Calculated properties

With PBEsol with spin–orbit coupling, we obtain for SrAu5 [#191] an a-axis plasma energy of 4.2 eV and a plasma frequency ωp along c of 6.7 eV.
Calculations on Ba3Sn2 [#96] (T/K = 300) with r²SCAN yield a lattice thermal conductivity κL of 0.71 W/mK, a kL (no isotope scattering) of 0.72 W/mK, a lattice thermal conductivity including grain-boundary scattering (100 nm grains) of 0.58 W/mK, a lattice component of thermal diffusivity of 0.70 mm²/s, a constant-volume heat capacity of 1.02 MJ/(m³ K) and a heat-capacity-weighted anharmonic linewidth (% of frequency) of 2.2.